CdP2O6 in C2/c, at 300 K by DFT (r2SCAN) → lattice thermal conductivity in 100 nm grains 0.89 W/(m K), lattice thermal diffusivity 0.49 mm²/s, isochoric heat capacity 1.97 MJ/(m³ K)